{"compound": "TiTaGe2Sb2", "space_group": "P4mm", "method": "r²SCAN", "plasma frequency ωp [eV]": 2.95, "root mean square (RMS) electron velocity on the Fermi surface [×10⁵ m/s]": 4.32, "ρ0 × λ [×10⁻¹⁶ Ω m²]": 27.2, "lowest free-carrier plasma energy [eV]": 1.45, "ħω_p (max) [eV]": 3.47, "electrical resistivity times electron mean free path (ρ·λ) for transport along the best axis [×10⁻¹⁶ Ω m²]": 20.3}
{"compound": "AuPt₂Ti", "space_group": "Pmmn", "method": "r²SCAN", "plasma frequency ωp [eV]": 4.40, "root mean square (RMS) electron velocity on the Fermi surface [×10⁵ m/s]": 5.50, "ρ0 × λ [×10⁻¹⁶ Ω m²]": 14.7, "lowest free-carrier plasma energy [eV]": 3.07, "ħω_p (max) [eV]": 5.23, "electrical resistivity times electron mean free path (ρ·λ) for transport along the best axis [×10⁻¹⁶ Ω m²]": 10.8}
{"compound": "Nb6SnTe", "space_group": "Pm-3", "method": "r²SCAN", "plasma frequency ωp [eV]": 2.29, "root mean square (RMS) electron velocity on the Fermi surface [×10⁵ m/s]": 3.40, "ρ0 × λ [×10⁻¹⁶ Ω m²]": 33.5}
{"compound": "Al₅CuPt₆", "space_group": "Immm", "method": "r²SCAN", "plasma frequency ωp [eV]": 5.43, "root mean square (RMS) electron velocity on the Fermi surface [×10⁵ m/s]": 7.96, "ρ0 × λ [×10⁻¹⁶ Ω m²]": 14.8, "lowest free-carrier plasma energy [eV]": 4.75, "ħω_p (max) [eV]": 6.24, "electrical resistivity times electron mean free path (ρ·λ) for transport along the best axis [×10⁻¹⁶ Ω m²]": 11.5}
{"compound": "Cu₄Ge₃SnSr₂", "space_group": "P4̄m2", "method": "r²SCAN", "plasma frequency ωp [eV]": 5.40, "root mean square (RMS) electron velocity on the Fermi surface [×10⁵ m/s]": 7.62, "ρ0 × λ [×10⁻¹⁶ Ω m²]": 13.1, "lowest free-carrier plasma energy [eV]": 4.60, "ħω_p (max) [eV]": 5.77, "electrical resistivity times electron mean free path (ρ·λ) for transport along the best axis [×10⁻¹⁶ Ω m²]": 11.4}
{"compound": "Ga₄Sc₂Zn₃", "space_group": "Cmce", "method": "r²SCAN", "plasma frequency ωp [eV]": 4.03, "root mean square (RMS) electron velocity on the Fermi surface [×10⁵ m/s]": 5.52, "ρ0 × λ [×10⁻¹⁶ Ω m²]": 17.9, "lowest free-carrier plasma energy [eV]": 3.52, "ħω_p (max) [eV]": 4.34, "electrical resistivity times electron mean free path (ρ·λ) for transport along the best axis [×10⁻¹⁶ Ω m²]": 15.6}
{"compound": "Sn5SbSe7", "space_group": "Cmcm", "method": "r²SCAN+rVV10", "plasma frequency ωp [eV]": 2.15, "root mean square (RMS) electron velocity on the Fermi surface [×10⁵ m/s]": 3.57, "ρ0 × λ [×10⁻¹⁶ Ω m²]": 42.2, "lowest free-carrier plasma energy [eV]": 1.78, "ħω_p (max) [eV]": 2.52, "electrical resistivity times electron mean free path (ρ·λ) for transport along the best axis [×10⁻¹⁶ Ω m²]": 32.4}
{"compound": "AlCa₂Pt₇Si₃", "space_group": "I4̄m2", "method": "r²SCAN", "plasma frequency ωp [eV]": 3.24, "root mean square (RMS) electron velocity on the Fermi surface [×10⁵ m/s]": 5.55, "ρ0 × λ [×10⁻¹⁶ Ω m²]": 26.6, "lowest free-carrier plasma energy [eV]": 1.61, "ħω_p (max) [eV]": 3.80, "electrical resistivity times electron mean free path (ρ·λ) for transport along the best axis [×10⁻¹⁶ Ω m²]": 19.4}
{"compound": "SeSi₃Te₄Y₈", "space_group": "R3̄m", "method": "r²SCAN+rVV10", "plasma frequency ωp [eV]": 3.31, "root mean square (RMS) electron velocity on the Fermi surface [×10⁵ m/s]": 6.49, "ρ0 × λ [×10⁻¹⁶ Ω m²]": 29.9, "lowest free-carrier plasma energy [eV]": 2.94, "ħω_p (max) [eV]": 3.48, "electrical resistivity times electron mean free path (ρ·λ) for transport along the best axis [×10⁻¹⁶ Ω m²]": 27.8}
{"compound": "Cu₃Ni₂Pt₄", "space_group": "C2/m", "method": "r²SCAN", "plasma frequency ωp [eV]": 4.62, "root mean square (RMS) electron velocity on the Fermi surface [×10⁵ m/s]": 4.09, "ρ0 × λ [×10⁻¹⁶ Ω m²]": 12.2, "lowest free-carrier plasma energy [eV]": 4.35, "ħω_p (max) [eV]": 5.01, "electrical resistivity times electron mean free path (ρ·λ) for transport along the best axis [×10⁻¹⁶ Ω m²]": 9.80}
{"compound": "CoNi₂Se₂", "space_group": "Ibam", "method": "r²SCAN", "plasma frequency ωp [eV]": 2.23, "root mean square (RMS) electron velocity on the Fermi surface [×10⁵ m/s]": 2.76, "ρ0 × λ [×10⁻¹⁶ Ω m²]": 29.5, "lowest free-carrier plasma energy [eV]": 1.06, "ħω_p (max) [eV]": 2.71, "electrical resistivity times electron mean free path (ρ·λ) for transport along the best axis [×10⁻¹⁶ Ω m²]": 20.8}
{"compound": "GdLa₂Mg₃PtRh₂", "space_group": "Amm2", "method": "r²SCAN", "plasma frequency ωp [eV]": 2.91, "root mean square (RMS) electron velocity on the Fermi surface [×10⁵ m/s]": 3.61, "ρ0 × λ [×10⁻¹⁶ Ω m²]": 22.7, "lowest free-carrier plasma energy [eV]": 2.53, "ħω_p (max) [eV]": 3.40, "electrical resistivity times electron mean free path (ρ·λ) for transport along the best axis [×10⁻¹⁶ Ω m²]": 16.6}
{"compound": "Ga₄Ti₃Zn₂", "space_group": "C2/m", "method": "r²SCAN", "plasma frequency ωp [eV]": 3.01, "root mean square (RMS) electron velocity on the Fermi surface [×10⁵ m/s]": 4.05, "ρ0 × λ [×10⁻¹⁶ Ω m²]": 23.2, "lowest free-carrier plasma energy [eV]": 1.81, "ħω_p (max) [eV]": 4.47, "electrical resistivity times electron mean free path (ρ·λ) for transport along the best axis [×10⁻¹⁶ Ω m²]": 11.4}
{"compound": "AuGa₅Ti₆", "space_group": "Immm", "method": "r²SCAN", "plasma frequency ωp [eV]": 2.19, "root mean square (RMS) electron velocity on the Fermi surface [×10⁵ m/s]": 2.64, "ρ0 × λ [×10⁻¹⁶ Ω m²]": 29.8, "lowest free-carrier plasma energy [eV]": 1.98, "ħω_p (max) [eV]": 2.37, "electrical resistivity times electron mean free path (ρ·λ) for transport along the best axis [×10⁻¹⁶ Ω m²]": 26.2}
{"compound": "As₂OYb₄", "space_group": "I4/mmm", "method": "r²SCAN", "plasma frequency ωp [eV]": 0.76, "root mean square (RMS) electron velocity on the Fermi surface [×10⁵ m/s]": 1.94, "ρ0 × λ [×10⁻¹⁶ Ω m²]": 184, "lowest free-carrier plasma energy [eV]": 0.50, "ħω_p (max) [eV]": 0.86, "electrical resistivity times electron mean free path (ρ·λ) for transport along the best axis [×10⁻¹⁶ Ω m²]": 150}
{"compound": "Ru₃Ta₄V", "space_group": "P4/mmm", "method": "r²SCAN", "plasma frequency ωp [eV]": 3.86, "root mean square (RMS) electron velocity on the Fermi surface [×10⁵ m/s]": 4.15, "ρ0 × λ [×10⁻¹⁶ Ω m²]": 15.0, "lowest free-carrier plasma energy [eV]": 3.66, "ħω_p (max) [eV]": 3.96, "electrical resistivity times electron mean free path (ρ·λ) for transport along the best axis [×10⁻¹⁶ Ω m²]": 14.2}
{"compound": "Ce₃K₃PuS₈", "space_group": "R3̄m", "method": "r²SCAN+rVV10", "plasma frequency ωp [eV]": 0.21, "root mean square (RMS) electron velocity on the Fermi surface [×10⁵ m/s]": 0.19, "ρ0 × λ [×10⁻¹⁶ Ω m²]": 237, "lowest free-carrier plasma energy [eV]": 0.03, "ħω_p (max) [eV]": 0.26, "electrical resistivity times electron mean free path (ρ·λ) for transport along the best axis [×10⁻¹⁶ Ω m²]": 159}
{"compound": "AlRhZr₂", "space_group": "Amm2", "method": "r²SCAN", "plasma frequency ωp [eV]": 3.39, "root mean square (RMS) electron velocity on the Fermi surface [×10⁵ m/s]": 3.46, "ρ0 × λ [×10⁻¹⁶ Ω m²]": 16.0, "lowest free-carrier plasma energy [eV]": 2.65, "ħω_p (max) [eV]": 3.98, "electrical resistivity times electron mean free path (ρ·λ) for transport along the best axis [×10⁻¹⁶ Ω m²]": 13.0}
{"compound": "Ga₂Ir₂RhSnY₃", "space_group": "Amm2", "method": "r²SCAN", "plasma frequency ωp [eV]": 3.48, "root mean square (RMS) electron velocity on the Fermi surface [×10⁵ m/s]": 4.14, "ρ0 × λ [×10⁻¹⁶ Ω m²]": 18.1, "lowest free-carrier plasma energy [eV]": 2.57, "ħω_p (max) [eV]": 4.77, "electrical resistivity times electron mean free path (ρ·λ) for transport along the best axis [×10⁻¹⁶ Ω m²]": 10.0}
{"compound": "Mo₆Nb₃TaW₂", "space_group": "Immm", "method": "r²SCAN", "plasma frequency ωp [eV]": 6.62, "root mean square (RMS) electron velocity on the Fermi surface [×10⁵ m/s]": 7.79, "ρ0 × λ [×10⁻¹⁶ Ω m²]": 9.52, "lowest free-carrier plasma energy [eV]": 6.27, "ħω_p (max) [eV]": 6.87, "electrical resistivity times electron mean free path (ρ·λ) for transport along the best axis [×10⁻¹⁶ Ω m²]": 9.01}
{"compound": "Ca₂GaSi", "space_group": "Amm2", "method": "r²SCAN", "plasma frequency ωp [eV]": 2.62, "root mean square (RMS) electron velocity on the Fermi surface [×10⁵ m/s]": 4.81, "ρ0 × λ [×10⁻¹⁶ Ω m²]": 36.1, "lowest free-carrier plasma energy [eV]": 1.39, "ħω_p (max) [eV]": 3.90, "electrical resistivity times electron mean free path (ρ·λ) for transport along the best axis [×10⁻¹⁶ Ω m²]": 17.0}
{"compound": "Ir₂MgTi", "space_group": "P4/mmm", "method": "r²SCAN", "plasma frequency ωp [eV]": 2.22, "root mean square (RMS) electron velocity on the Fermi surface [×10⁵ m/s]": 4.08, "ρ0 × λ [×10⁻¹⁶ Ω m²]": 50.1, "lowest free-carrier plasma energy [eV]": 0.93, "ħω_p (max) [eV]": 2.63, "electrical resistivity times electron mean free path (ρ·λ) for transport along the best axis [×10⁻¹⁶ Ω m²]": 35.9}
{"compound": "PtRhSr₂", "space_group": "Amm2", "method": "r²SCAN", "plasma frequency ωp [eV]": 3.17, "root mean square (RMS) electron velocity on the Fermi surface [×10⁵ m/s]": 4.42, "ρ0 × λ [×10⁻¹⁶ Ω m²]": 23.2, "lowest free-carrier plasma energy [eV]": 2.23, "ħω_p (max) [eV]": 4.08, "electrical resistivity times electron mean free path (ρ·λ) for transport along the best axis [×10⁻¹⁶ Ω m²]": 13.0}
{"compound": "Ga₅In₃", "space_group": "P4/mmm", "method": "r²SCAN", "plasma frequency ωp [eV]": 10.07, "root mean square (RMS) electron velocity on the Fermi surface [×10⁵ m/s]": 14.8, "ρ0 × λ [×10⁻¹⁶ Ω m²]": 7.55, "lowest free-carrier plasma energy [eV]": 9.53, "ħω_p (max) [eV]": 10.33, "electrical resistivity times electron mean free path (ρ·λ) for transport along the best axis [×10⁻¹⁶ Ω m²]": 7.14}
{"compound": "SiTi₂Zr", "space_group": "Cmcm", "method": "r²SCAN", "plasma frequency ωp [eV]": 3.16, "root mean square (RMS) electron velocity on the Fermi surface [×10⁵ m/s]": 2.72, "ρ0 × λ [×10⁻¹⁶ Ω m²]": 14.0, "lowest free-carrier plasma energy [eV]": 1.99, "ħω_p (max) [eV]": 3.95, "electrical resistivity times electron mean free path (ρ·λ) for transport along the best axis [×10⁻¹⁶ Ω m²]": 8.86}
{"compound": "Ba2Cu3GaSn4", "space_group": "P-4m2", "method": "r²SCAN", "plasma frequency ωp [eV]": 4.34, "root mean square (RMS) electron velocity on the Fermi surface [×10⁵ m/s]": 6.90, "ρ0 × λ [×10⁻¹⁶ Ω m²]": 19.1, "lowest free-carrier plasma energy [eV]": 2.57, "ħω_p (max) [eV]": 5.00, "electrical resistivity times electron mean free path (ρ·λ) for transport along the best axis [×10⁻¹⁶ Ω m²]": 14.7}
{"compound": "Ca₂Ga₄SnZn₃", "space_group": "P4̄m2", "method": "r²SCAN", "plasma frequency ωp [eV]": 4.94, "root mean square (RMS) electron velocity on the Fermi surface [×10⁵ m/s]": 9.86, "ρ0 × λ [×10⁻¹⁶ Ω m²]": 21.0, "lowest free-carrier plasma energy [eV]": 2.17, "ħω_p (max) [eV]": 5.85, "electrical resistivity times electron mean free path (ρ·λ) for transport along the best axis [×10⁻¹⁶ Ω m²]": 15.3}
{"compound": "Ba₃Bi₂FeO₉", "space_group": "P3̄m1", "method": "r²SCAN+U", "plasma frequency ωp [eV]": 1.90, "root mean square (RMS) electron velocity on the Fermi surface [×10⁵ m/s]": 5.18, "ρ0 × λ [×10⁻¹⁶ Ω m²]": 75.4, "lowest free-carrier plasma energy [eV]": 1.16, "ħω_p (max) [eV]": 2.18, "electrical resistivity times electron mean free path (ρ·λ) for transport along the best axis [×10⁻¹⁶ Ω m²]": 59.3}
{"compound": "Al₃Ni₄Ta", "space_group": "R3̄m", "method": "r²SCAN", "plasma frequency ωp [eV]": 3.60, "root mean square (RMS) electron velocity on the Fermi surface [×10⁵ m/s]": 3.39, "ρ0 × λ [×10⁻¹⁶ Ω m²]": 14.4, "lowest free-carrier plasma energy [eV]": 3.59, "ħω_p (max) [eV]": 3.61, "electrical resistivity times electron mean free path (ρ·λ) for transport along the best axis [×10⁻¹⁶ Ω m²]": 14.2}
{"compound": "BaCe₂Se₃", "space_group": "P3̄m1", "method": "r²SCAN+rVV10", "plasma frequency ωp [eV]": 2.43, "root mean square (RMS) electron velocity on the Fermi surface [×10⁵ m/s]": 3.23, "ρ0 × λ [×10⁻¹⁶ Ω m²]": 28.9, "lowest free-carrier plasma energy [eV]": 2.27, "ħω_p (max) [eV]": 2.51, "electrical resistivity times electron mean free path (ρ·λ) for transport along the best axis [×10⁻¹⁶ Ω m²]": 26.0}
{"compound": "Ag₂IrZn₈", "space_group": "Immm", "method": "r²SCAN", "plasma frequency ωp [eV]": 5.74, "root mean square (RMS) electron velocity on the Fermi surface [×10⁵ m/s]": 8.61, "ρ0 × λ [×10⁻¹⁶ Ω m²]": 13.6, "lowest free-carrier plasma energy [eV]": 4.48, "ħω_p (max) [eV]": 6.63, "electrical resistivity times electron mean free path (ρ·λ) for transport along the best axis [×10⁻¹⁶ Ω m²]": 11.1}
{"compound": "SbSe₄Ti", "space_group": "C2/m", "method": "r²SCAN+rVV10", "plasma frequency ωp [eV]": 2.69, "root mean square (RMS) electron velocity on the Fermi surface [×10⁵ m/s]": 4.34, "ρ0 × λ [×10⁻¹⁶ Ω m²]": 33.3, "lowest free-carrier plasma energy [eV]": 1.23, "ħω_p (max) [eV]": 3.58, "electrical resistivity times electron mean free path (ρ·λ) for transport along the best axis [×10⁻¹⁶ Ω m²]": 21.7}